DFT results

Q: What does PBEsol give for PrPtGa₃ in I4̄m2, no. 119?
A: The unit cell volume (Z = 2) is 184.5 Å³.

Task: estimate the LDA result for PbSe (lead monoselenide) in I4/mmm, no. 139.
Answer: unit cell volume (Z = 2) 108.2 Å³ and volume per atom 27.06 Å³

Task: estimate the r2SCAN result for MAX-phase Ti₂AlN.
Answer: unit cell volume (8 atoms) 104.5 Å³

Task: estimate the SOGGA result for Sr₃Au₂Sn₄ in C2/m, no. 12.
Answer: unit cell volume (Z = 2) 494.2 Å³

Q: What does r2SCAN+U+rVV10 give for MoS₂Br₁₂ in C2/m, no. 12?
A: The unit cell volume is 1082 Å³, the number of atoms in the cell is 30 and the volume per atom is 36.05 Å³.

Q: What does HSEsol give for BeZnAs₂ in Pca2₁, no. 29?
A: The unit cell volume is 271.5 Å³, the number of formula units Z is 4 and the volume per atom is 16.97 Å³.

Task: estimate the MACE-MPA-0 (machine-learned potential) result for PtHg₅ in P6̄2m, no. 189 (remark: doubtful: it relaxed to a cell whose proportions differ from the given one's by over 8%).
Answer: unit cell volume (6 atoms) 135.7 Å³ and volume per atom 22.61 Å³

Task: estimate the PBEsol result for KNaHOCl in Pm.
Answer: unit cell volume 178.2 Å³ and number of atoms in the cell 10